HSE06 + SOC run on interface of In0.1875Al0.625Ga0.1875As0.25Sb0.75 with In0.0625Ga0.9375Sb (substrate: Al0.8125Ga0.1875Sb(001)) finished: barrier height for electrons going from the first layer to the second layer = -0.379 eV, barrier height for holes going from the first layer to the second layer = -0.370 eV, computed Eg(first layer) = 1.19 eV, computed Eg(second layer) = 0.442 eV
HSE06 + SOC run on In0.25Ga0.75As0.25Sb0.75/In0.0625Al0.75Ga0.1875Sb on GaSb(001) finished: barrier height for electrons going from the first layer to the second layer = 0.772 eV, barrier height for holes going from the first layer to the second layer = 0.222 eV, computed Eg(first layer) = 0.323 eV, computed Eg(second layer) = 1.32 eV
a dielectric-dependent hybrid + SOC run on interface of β-AlGaO3 with β-Al0.25In0.5Ga1.25O3 (substrate: β-Ga2O3(010)) finished: barrier height for electrons going from the first layer to the second layer = -1.398 eV, computed Eg(first layer) = 6.116 eV, computed Eg(second layer) = 4.582 eV
HSE06 + SOC run on interface of GaAs with GaAs0.5P0.5 (substrate: GaAs(001)) finished: barrier height for electrons going from the first layer to the second layer = 0.285 eV, barrier height for holes going from the first layer to the second layer = 0.144 eV, computed Eg(first layer) = 1.304 eV, computed Eg(second layer) = 1.734 eV
HSE06 + SOC run on interface of In0.5Al0.3125Ga0.1875As with In0.5Ga0.5As0.9375P0.0625 (substrate: InP(001)) finished: barrier height for electrons going from the first layer to the second layer = -0.258 eV, barrier height for holes going from the first layer to the second layer = -0.158 eV, computed Eg(first layer) = 1.114 eV, computed Eg(second layer) = 0.698 eV
HSE06 + SOC run on interface of Zn0.625Cd0.375S0.125Se0.875 with ZnSe (substrate: Zn0.625Cd0.375S0.125Se0.875(110)) finished: barrier height for electrons going from the first layer to the second layer = 0.216 eV, barrier height for holes going from the first layer to the second layer = -0.0921 eV, computed Eg(first layer) = 1.92 eV, computed Eg(second layer) = 2.04 eV
a dielectric-dependent hybrid + SOC run on interface of β-AlGaO3 with β-Al1.5Ga0.5O3 (substrate: β-Al0.25Ga1.75O3(010)) finished: barrier height for electrons going from the first layer to the second layer = 0.391 eV, computed Eg(first layer) = 6.19 eV, computed Eg(second layer) = 6.71 eV
HSE06 + SOC run on interface of GaP0.5625Sb0.4375 with GaAs (substrate: GaAs(001)) finished: barrier height for electrons going from the first layer to the second layer = -0.357 eV, barrier height for holes going from the first layer to the second layer = 0.317 eV, computed Eg(first layer) = 1.343 eV, computed Eg(second layer) = 1.304 eV
a dielectric-dependent hybrid + SOC run on interface of AgNbO3 with K0.5Ag0.5Ta0.75Sb0.25O3 (substrate: K0.5Ag0.5Ta0.75Sb0.25O3(001)) (remark: this method failed a lab check: barrier for electrons) finished: barrier height for electrons going from the first layer to the second layer = 0.841 eV
HSE06 + SOC run on AlAs/In0.5625Ga0.4375P on GaAs(001) finished: barrier height for electrons going from the first layer to the second layer = -0.020 eV, barrier height for holes going from the first layer to the second layer = -0.116 eV, computed Eg(first layer) = 1.971 eV, computed Eg(second layer) = 1.835 eV
HSE06 + SOC run on interface of Si0.6875Ge0.1875Sn0.125 with Si0.1875Ge0.8125 (substrate: Ge(001)) finished: barrier height for electrons going from the first layer to the second layer = 0.318 eV, barrier height for holes going from the first layer to the second layer = -0.209 eV, computed Eg(first layer) = 0.715 eV, computed Eg(second layer) = 0.824 eV
HSE06 + SOC run on In0.875Ga0.125Sb/Zn0.125Mg0.875Te on In0.875Ga0.125Sb(110) (remark: a layer has next to no gap; this method failed a lab check: barrier for electrons) finished: barrier height for electrons going from the first layer to the second layer = 1.272 eV